DFT results

| crystal | space group | case | functional | remark | result | measured |
|---|---|---|---|---|---|---|
| Sc2Cu2Bi | P4/mbm | - | r2SCAN | - | number of 3d electrons per scandium atom in filled states 1.9; DOS-weighted average of E − EF over occupied Sc 3d states -1.82 eV; number of 3d electrons per copper atom in filled states 9.7; DOS-weighted average of E − EF over occupied Cu 3d states -3.43 eV; number of 6s electrons per bismuth atom in filled states 1.7; DOS-weighted average of E − EF over occupied Bi 6s states -11.63 eV | - |
| Cd2ZnC3N6 | C2/m | under biaxial strain of +2% in the (010) plane, other dimensions fixed | r²SCAN+D3(BJ)-ATM | - | lowest optical-branch frequency at the BZ center (negative for an imaginary mode) 83.00 cm^-1; average high-frequency dielectric constant 4.252; long-wavelength index of refraction (isotropic average) 2.062 | - |
| Cr2AgO6 | P-1 | - | r²SCAN+U | - | d ln μ/d ln V of the magnetic moment μ -0.18; bulk modulus 22.3 GPa | - |
| hexagonal Ta2GaC(0001)/cubic ZrO2(111) interface | - | - | r²SCAN+rVV10 | this method failed a lab check: work of separation | interface separation energy 1.84 J/m^2 | - |
| Ta9Ni2S6(10-10) surface | P-62m | TaS2-terminated, with Ta beneath | r2SCAN | - | work function 4.7 eV | - |
| β-BeI2 | - | temp. 600 K | r²SCAN+rVV10 | - | phononic part of the thermal conductivity 0.45 W/mK; lattice contribution to thermal conductivity in the isotopically pure limit 0.45 W/mK; lattice thermal conductivity κL for 100 nm grains 0.41 W/mK; lattice thermal diffusivity 0.37 mm²/s; CV/V 1.22 MJ/(m³ K); heat-capacity-weighted mean anharmonic linewidth relative to frequency (%) 4.0 | - |
| SrBi2O6 | P-31m | at 3 GPa | SCAN | - | theoretical band gap 1.9 eV | SrBi2O6 (P-31m) at ambient pressure: optical gap 1.93 eV (diffuse reflectance) |
| NaLiS | P4/nmm | - | r2SCAN | - | ΔE_hull 0.0 meV/atom; cohesive energy per atom 3.27 eV atom⁻¹; crystallographic density Dx 1.97 g/cm3 | - |
| FrTlCuF6 | Imma | - | r2SCAN | - | ΔE_hull 0.0 meV/atom; crystallographic density Dx 6.23 g/cm3; formation energy with SOC -2.183 eV atom⁻¹ | - |
| ZnLa3Si | P-1 | - | r2SCAN | - | 11 component of the elastic stiffness tensor in Voigt notation 59.7 GPa; 12 component of the elastic stiffness tensor in Voigt notation 30.1 GPa; 13 component of the elastic stiffness tensor in Voigt notation 29.9 GPa; 22 component of the elastic stiffness tensor in Voigt notation 46.4 GPa; 23 component of the elastic stiffness tensor in Voigt notation 32.0 GPa; 33 component of the elastic stiffness tensor in Voigt notation 62.6 GPa | - |
| BaIn2O4 | P21/c | K on Ba's site, site 4e at 0.08 0.24 0.44 | r²SCAN with HSE06 band edges | - | zero-phonon line energy E_ZPL for capture of an electron by the defect with charge 0 1.99 eV; relaxation energy E_rel (electron capture, initial charge 0) 0.98 eV; mean energy of the phonons coupled to electron capture by a center of charge 0 39 meV; lower-bound estimate of the Huang–Rhys parameter S for electron trapping in charge state 0 25.1; classical electron capture barrier ΔEb (initial charge 0) 0.26 eV; PL peak position for radiative electron capture by the 0 charge state 1.01 eV | - |
| WThLi2N4 | Pc | - | r2SCAN | - | cell volume per atom 14 A^3/atom | - |
| Zn2CoPoO6 | C2/c | - | r²SCAN+U | - | Zn–O nearest-neighbor distance 1.93 angstrom; Po–O nearest-neighbor distance 2.04 angstrom; Co–O nearest-neighbor distance 2.05 angstrom | - |
| ordered ZnTe0.5S0.5(30-1) surface | Cm | - | r²SCAN+rVV10 | - | surface formation energy 0.5 J/m^2 | - |
| RhInSr2O6 | Fm-3m | - | r2SCAN | - | L* (CIELAB colour) 43; a* coordinate in CIELAB color space 2; CIELAB b* -3; C*ab 4 | - |
| RbPdPuS3 | P21/m | - | r²SCAN+rVV10 | - | DOS at the Fermi level (SOC included) 0.27 per eV per atom | - |